DFT results

[DFT-r2SCAN] tetragonal Ir₄LaMg₈ (I4/mmm): electrons per atom (filled shells, La 5d) = 2.7, band centre from the Fermi level (filled shells, La 5d) = -2.22 eV, electrons per atom (filled shells, La 4f) = 0.2, band centre from the Fermi level (filled shells, La 4f) = -1.72 eV, electrons per atom (filled shells, Ir 5d) = 8.6, band centre from the Fermi level (filled shells, Ir 5d) = -2.22 eV
[r2SCAN+rVV10] orthorhombic Ag₂Cs₂Po₄Zr (C222): electrons per atom (filled shells, Cs 5p) = 6.0, band centre from the valence band top (filled shells, Cs 5p) = -9.04 eV, electrons per atom (filled shells, Zr 4d) = 3.0, band centre from the valence band top (filled shells, Zr 4d) = -1.92 eV, electrons per atom (filled shells, Ag 4d) = 9.8, band centre from the valence band top (filled shells, Ag 4d) = -4.11 eV